Compound	Space group	System	Functional	Compression modulus [GPa]
orthorhombic BaPt₂CuAgAu	Cccm, no. 66	1/1 SL	PET-OMAD-S (machine-learned potential)	106
ScGe2	I41/amd	-	r²SCAN	86
tetragonal La₅ZnTe₄	I4/m, no. 87	-	r2SCAN+rVV10	57
hexagonal Sr₂(NO₃)(OH)₃	P-62m, no. 189	-	r2SCAN+rVV10	65
tetragonal Ti₈FeNi₃	P4/mmm, no. 123	-	r²SCAN	154
tetragonal TiPd₂Pt₉	P4/mmm, no. 123	-	r²SCAN	251
trigonal BaHf₆N₉	P-31m, no. 162	-	r²SCAN	118
tetragonal ZrTi₂CuN	P4/mmm, no. 123	-	r²SCAN	168